Calculated properties

compound  space group  method  remark  result
B2 PdCu  -  r2SCAN  -  unit cell volume (Z = 1) 26.46 Å³; volume per atom 13.23 Å³
Ir3Ni  P4/mmm  r2SCAN  -  cell volume V (4 atoms) 53.22 Å³
Zn8Ti7SnN16  P1  r2SCANh  -  volume of the conventional unit cell (Z = 1) 386.9 Å³; volume per atom 12.09 Å³
KC3O4N5  P21/c  r2SCAN  -  cell volume (Z = 4) 676.0 Å³
K3V3O8  P-3m1  r2SCAN  -  unit cell volume 202.0 Å³; number of formula units Z 1
Zr2As  P-62m  LAK  -  unit cell volume (9 atoms) 184.7 Å³
Ir4Pt2AlCo5  I4/mmm  PBEsol  doubtful  unit cell volume 304.6 Å³; number of formula units Z 2
Mg2Al2S5  P-3m1  rev-vdW-DF2  -  cell volume 179.9 Å³; number of formula units Z 1